HfMnNi4 (F-43m) / the RPA on formation and cohesion (on r2SCAN's orbitals) (remark: from α-Mn) / formation energy by the RPA: -0.364 eV per atom